| Compound | Symmetry | System | Method | Result |
|---|---|---|---|---|
| MnSiN2 | Pna21 | at 300 K | r²SCAN | phonon frequency at 50% of cumulative κ_lat (grain size 100 nm) 111 cm-1; phonon frequency at 90% of cumulative κ_lat (grain size 100 nm) 356 cm-1 |
| Ru2B3 | P63/mmc, No. 194 | - | r²SCAN | unscreened Drude plasma frequency ħω_p 4.91 eV; minimum unscreened plasma energy over polarizations 4.31 eV; solar absorptance of an opaque sample 52 %; light transmittance τ_v of a 10 nm layer 34 %; bandwidth of hyperbolic dispersion 0.00 eV; mean imaginary part of the interband dielectric function from 800 to 2500 nm 13 |